DFT results

| compound | space group | theory | remark | result |
|---|---|---|---|---|
| YBiTe3 | R3m | PBE+D3(BJ) | - | unit cell volume (hexagonal axes) 497.4 Å³; number of formula units Z 3 |
| K2InTiCl6 | R-3 | r2SCAN | - | unit cell volume (hexagonal axes, 30 atoms) 888.9 Å³ |
| KGeO(AsO4) | Cmce | r2SCAN | - | unit cell volume 778.9 Å³; number of atoms in the cell 64 |
| WCo3Al2 | P4/mmm | EAM (force field) | doubtful: it relaxed to a cell whose proportions differ from the given one's by over 8% | unit cell volume (6 atoms) 83.58 Å³; volume per atom 13.93 Å³ |
| TiCu3Ni2 | R3m | OFR2 | - | unit cell volume (hexagonal axes, Z = 3) 214.0 Å³ |
| Ti2W2CN | I-4m2 | PBEsol | - | unit cell volume 148.2 Å³; number of formula units Z 2 |
| Au6TaNbS8 | P-4m2 | r2SCAN | - | unit cell volume (16 atoms) 416.2 Å³ |
| Fe4CoNi15 | P4/mmm | EAM (force field) | - | unit cell volume (20 atoms) 221.3 Å³ |
| U4Zr5C9 | P-3m1 | r2SCAN | - | unit cell volume 255.2 Å³; number of atoms in the cell 18 |
| Nb3Co2Rh | Cm | PET-OMat-S (machine-learned potential) | - | unit cell volume (Z = 4) 357.7 Å³ |
| Rh6In3AsS4 | P2 | HSE06 | - | unit cell volume (14 atoms) 241.6 Å³ |
| Sr2HfTiO6 | I4/m | LDA | - | unit cell volume 245.1 Å³; number of atoms in the cell 20 |